First-principles data

SrAl$_4$ [I4/mmm, no. 139] / r2SCAN / formation energy -0.27 eV per atom
UTeO$_6$ [R-3, no. 148] / HSE06+D3 / formation energy -1.99 eV per atom
MgAg$_2$Cd [Fm-3m, no. 225] / r2SCAN / formation energy -0.15 eV per atom
L10 NiCu / LDA / formation energy 0.06 eV per atom